Computed values

## MnNiIr2 (I-4m2)
r²SCAN+SOC results
magnetocrystalline anisotropy energy: 2.8 meV per magnetic atom

## FePt2Ag (R-3m)
r²SCAN+SOC results
magnetocrystalline anisotropy energy: -0.44 meV per magnetic atom
spin magnetisation: 0.73 T